DFT results

## La2Au5Al5 [Pmmm]
r2SCAN results
elastic constant (C44): 46.3 GPa
elastic constant (C55): 55.4 GPa
elastic constant (C66): 54.4 GPa

## Ag1 Np2 Rb3 S6 [#12]
HSE06 results
calculated band gap: 2.11 eV

## CuGaSnSe4 [I-4], holes
HSE06+SOC results
Seebeck coefficient at 600 K (doping 1e+18 per cm³): 636 μV/K
Seebeck coefficient at 600 K (doping 1e+19 per cm³): 438 μV/K
Seebeck coefficient at 600 K (doping 1e+20 per cm³): 252 μV/K
Seebeck coefficient at 600 K (doping 1e+21 per cm³): 109 μV/K

## Y2SiC2N6 [C2/m]
r2SCAN results
volume: 13.3 Å³ per atom

## Si2 Ta1 Ti1 [#26], periodic 2/2 multilayer
HSE06 results
remark: doubtful: it includes the strain energy of another functional's geometry
formation energy: -0.67 eV per atom

## wurtzite BeO, Li substitutional on Be next to a vacancy on the Be sublattice
HSE06 results
remark: Li_Be–v_Be can rearrange into a lower defect; shallow levels aren't counted
lowest stable charge: -3 e

## Ni1 O10 Te2 V2 [#2]
r2SCAN+U results
gap slope with pressure: -27.6 meV/GPa
calculated gap slope with log volume: 1.80 eV
log moment slope with log volume: 0.02
hydrostatic bulk modulus: 65.3 GPa

## Mg1 Mn1 O6 Tl2 [#146]
r2SCAN results
hole mass (in the ab plane): 4.3 m_e
hole mass (along c): 6.3 m_e

## tetragonal WSi₂(101) deposited on rhombohedral LiTaO₃(11-20)
r2SCAN+rVV10 with HSE06 band edges results
remark: this method failed a lab check: a barrier's change between two metals on one substrate
electron barrier: 0.96 eV
hole barrier: 4.28 eV

## CsSnSe3 [P-1]
r2SCAN+SOC results
remark: The undoped crystal's own electrons and holes change the coefficient by 10 μV/K or more up to 10¹⁸ per cm³ at 900 K, and the second set's often at heavier doping and lower temperature too. Those values hang on the gap, and on giving electrons and holes the same relaxation time. r2SCAN usually makes a gap too narrow. HSE06 gives these bands a gap of 1.89 eV
undoped conductivity over relaxation time (900 K): 0.0022 ×10¹⁸ per Ω m s

## Cd1 O2 Rb2 [#139]
HSE06 results
calculated least direct gap: 3.03 eV

## La6RhPt2 [P21/c]
r2SCAN results
field gradient Vzz (Rh): 4.74 ×10²¹ V/m²
field gradient's asymmetry (Rh): 0.35

## B1 C1 U1 [#63]
MACE-MPA-0 (machine-learned potential) results
formation energy: -0.49 eV per atom

## MnInNO [Pmc21], on the lattice of MgInNO
PBEsol results
lowest optical phonon at the zone centre (negative if imaginary): 62.62 cm⁻¹

## Sc4HfAl3 [P4/mmm]
r2SCAN results
elastic constant (C11): 127 GPa
elastic constant (C12): 44.1 GPa
elastic constant (C13): 75.3 GPa
elastic constant (C33): 92.0 GPa
elastic constant (C44): 94.2 GPa
elastic constant (C66): 75.5 GPa

## cubic MgSc₂S₄(100)/orthorhombic InPO₄(011) interface
r2SCAN+rVV10 results
work of separation: 1.35 J/m²
shortest distance across: 1.91 Å
interface dipole: 0.826 eV

## Be2 Cd1 Se4 Zn1 [#156]
PBEsol results
electron effective mass: 0.15 electron masses

## Cl5 Fr2 S1 Ta1 [#107]
r2SCAN+rVV10 results
hole mass (in the ab plane): 4.2 m_e
hole mass (along c): 2.6 m_e

## Ni1 Se3 Si1 [#12]
r2SCAN+rVV10 results
bulk over shear modulus: 1.86
longitudinal sound speed: 3.09 km/s
transverse sound speed: 1.73 km/s
mean sound speed: 1.92 km/s
Debye temperature: 202 K
minimum lattice thermal conductivity: 0.45 W/(m K)

## Ga1 Mg1 Pt1 [#194]
r2SCAN results
density of states within about 0.2 eV of the Fermi level: 0.292 states/eV per atom
energy relative to the I4mm structure: -78.80 meV/atom

## Zn4TeSe3 [R3m], Se vacancy, site 3a at 0 0 0.56
r2SCAN+rVV10 with HSE06 band edges results
remark: further charges may be stable
transition level above valence band (+2/0): 0.45 eV
transition level below conduction band (+2/0): 1.07 eV
transition level above valence band (0/-2): 1.26 eV
transition level below conduction band (0/-2): 0.25 eV

## Al1 As2 Ga2 N1 [#44]
HSE06 results
calculated band gap: 0.36 eV

## La1 Te2 Y1 [#160]
r2SCAN+rVV10 results
mean Bader charge (La): 1.27 e
mean Bader charge (Y): 1.69 e
mean Bader charge (Te): -1.48 e

## Ba2 Ge1 N2 [#64]
r2SCAN results
vibrational free energy (50 K): 38 meV/atom
vibrational free energy (100 K): 33 meV/atom
vibrational free energy (200 K): 13 meV/atom
vibrational free energy (298 K): -18 meV/atom
vibrational free energy (600 K): -152 meV/atom
vibrational free energy (1000 K): -388 meV/atom

## Cd1 Sb4 Sn2 Zn1 [#82], at 4.5 GPa
PET-OMat-S (machine-learned potential) results
volume: 31.4 Å³ per atom

## O5 P1 Ru2 [#141], lattice fixed to that of Fe₂PO₅
PBEsol+DMFT results
largest lasting moment of a d shell in the paramagnet: 0.114 μB
largest instantaneous moment of a d shell: 1.103 μB
mass enhancement of the quasiparticles: 1.305

## Mo1 O4 Zn1 [#2]
HSE06 results
electronic permittivity: 3.25

## Ba2 Cl1 Ga1 O3 [#129], lattice fixed to that of Ba₂InO₃Cl
PBEsol results
remark: without LO-TO splitting
highest zone-center phonon: 615 cm⁻¹

## BaAg2Au [R3m]
r2SCAN results
states at the Fermi level per eV per atom of its element (Ba 5d): 0.45
states at the Fermi level per eV per atom of its element (Ag 4d): 0.029
states at the Fermi level per eV per atom of its element (Au 5d): 0.049

## As4 B3 Ga3 Sb2 [#156], biaxially strained by -1.2% in the (0001) plane
PBEsol results
energy relative to the unstrained cell: 2.393 meV/atom
mean in-plane stress, positive in tension: -1.740 GPa

## HfSiS/monolayer WSi₂N₄
r2SCAN+rVV10 results
unrelaxed work of separation: 0.319 J/m²
spacing: 3.273 Å
work function of the contact: 4.750 eV
change of vacuum level on adding the sheet: -0.077 eV

## C15 HfZn₂
HSE06+D3 results
magnetic moment: 0.37 μB per atom